Calculated properties

We ran r2SCAN on AlY2Ca (Immm, #71) and found that its ρ × λ (worst axis) is 58.2 ×10⁻¹⁶ Ω m².
When Zn2Ir2B (Cmcm, #63) is calculated with r2SCAN, the ρ × λ (worst axis) is 84.4 ×10⁻¹⁶ Ω m².
When IrHfY (Pnma, #62) is calculated with r2SCAN, the ρ × λ (worst axis) is 28.0 ×10⁻¹⁶ Ω m².
When ScTi4S8 (R-3m) is calculated with r2SCAN, the ρ × λ (worst axis) is 63.6 ×10⁻¹⁶ Ω m².
We ran r2SCAN on In3Au5Ba2 (Ibam, #72) and found that its ρ × λ (worst axis) is 28.3 ×10⁻¹⁶ Ω m².
We ran r2SCAN on SnSc5Si2 (I4/mcm, #140) and found that its ρ × λ (worst axis) is 27.5 ×10⁻¹⁶ Ω m² and its spin polarisation of the current is 18 %.
We ran r2SCAN on Mg4In15Sn (P4/mmm) and found that its ρ × λ (worst axis) is 13.9 ×10⁻¹⁶ Ω m².
When Ir4YGe6 (I-42m, #121) is calculated with r2SCAN, the ρ × λ (worst axis) is 322 ×10⁻¹⁶ Ω m².
When Sc3Pd2Ag (P4/mmm) is calculated with r2SCAN, the ρ × λ (worst axis) is 11.7 ×10⁻¹⁶ Ω m².
We ran r2SCAN on ScSb2 (Pnma, #62) and found that its ρ × λ (worst axis) is 43.8 ×10⁻¹⁶ Ω m².
When ScSi3 (Cmcm) is calculated with r2SCAN, the ρ × λ (worst axis) is 27.7 ×10⁻¹⁶ Ω m².
We ran r2SCAN+rVV10 on La6BiSe3S2 (C2/m) and found that its ρ × λ (worst axis) is 27.2 ×10⁻¹⁶ Ω m².